DFT results

* SiSn in Pmma: GFN1-xTB (tight binding) volume of the unit cell (4 atoms) 107.6 Å³, volume per atom 26.89 Å³
* barium metatitanate in R-3: HSE volume of the conventional unit cell (hexagonal axes, 30 atoms) 430.5 Å³
* Ba2AuAs in Cmcm: r²SCAN unit cell volume 541.8 Å³, number of atoms in the cell 16
* Y4Zr3Ta4C8 in C2/m: r²SCAN volume of the unit cell (Z = 2) 611.4 Å³